DFT results

Task: estimate the DFT (r2SCAN) result for ordered YSc0.5In0.5N2 (Cmmm, No. 65).
Answer: CBM effective mass 0.31 mₑ

Task: estimate the r²SCAN+rVV10 result for manganese niobium selenide (Mn2NbSe6) (C2/m, No. 12).
Answer: formation energy from the elements -0.75 eV atom⁻¹

Q: What does DFT (r2SCAN) give for platinum tin telluride (PtSnTe) (Pca21, No. 29)?
A: The E_above_hull is 0.0 meV per atom, the cohesive energy of the solid is 4.30 eV atom⁻¹, the density is 10.45 g/cm^3 and the ΔE_f with SOC is -0.542 eV atom⁻¹.

Task: estimate the r²SCAN+U result for mullite-type NdMn2O5 (for T = 300 K).
Answer: κ_ph ∥ a 10 W/mK, κ_lat (b axis) 14 W/mK and c-axis phonon thermal conductivity k_ph 16 W/mK

Task: estimate the DFT (r2SCAN) result for La2O2Te (I4/mmm).
Answer: incompressibility 72 GPa

Task: estimate the DFT (r2SCAN) result for intermetallic V3Ru (Cmcm, No. 63).
Answer: elastic stiffness C44 144 GPa, elastic stiffness C55 72.1 GPa and elastic stiffness C66 74.2 GPa

Q: What does DFT (r2SCAN) give for scandium iron boride (ScFeB4) (Pbam, No. 55)?
A: The Sc 3d PDOS at E_F (states/eV/Sc atom) is 0.24, the Fe 3d PDOS at E_F (states/eV/Fe atom) is 0.86 and the B 2p PDOS at E_F (states/eV/B atom) is 0.087.

Task: estimate the DFT (r2SCAN) result for AgMnCr4Se8 (F-43m) (at 600 K).
Answer: median heat-carrier MFP 54 nm, median phonon group velocity (heat-carrying modes) 1.9 km/s and median lifetime of heat-carrying phonons 19 ps

Q: What does DFT (r2SCAN) give for intermetallic Zr4NbFe5 (P4/mmm, No. 123)?
A: The shear modulus is 55.1 GPa, the Young's modulus (Y) is 146 GPa, the lateral contraction ratio ν is 0.33, the density is 7.74 g/cm^3, the bulk modulus B is 141 GPa and the universal elastic anisotropy (A_U) is 1.0.

Q: What does r²SCAN+rVV10 give for KZnF3(110)/InN(11-20)?
A: The work of separation is 1.17 J/m2, the shortest film–substrate distance is 1.93 Å and the interface dipole is 0.735 eV.

Q: What does r²SCAN+rVV10 give for silver mercury gallium bromide (AgHgGaBr4) (I-4, No. 82)?
A: The hole effective mass m_h* in the (001) plane is 1.0 mₑ and the hole mass parallel to the c-axis is 0.36 mₑ.

Task: estimate the DFT (r2SCAN) result for the (101) surface plane of tetragonal LaC2 (terminated by a half-occupied layer of La, with C beneath).
Answer: direction-averaged surface stress (tensile positive) 0.1 N/m

Task: estimate the r²SCAN+rVV10 result for Sb2AsP (Pm, No. 6).
Answer: volume per atom 24.7 Å³ per atom

Q: What does DFT (r2SCAN) give for Ba3CrO6 (Cmc21)?
A: The hole mass parallel to the c-axis is 1.1 mₑ.

Task: estimate the DFT (r2SCAN) result for rhodium telluride (RhTe) (P21/c, No. 14).
Answer: interband contribution to ε_2 at 3 eV 12 and interband contribution to ε_2 at 5 eV 7.7

Task: estimate the DFT (r2SCAN) result for intermetallic Ag6Au2Zn (C2/m, No. 12).
Answer: nearest-neighbour bond length d(Au–Zn) 2.63 Å, minimum Ag–Ag interatomic distance 2.77 Å and nearest-neighbour bond length d(Ag–Zn) 2.79 Å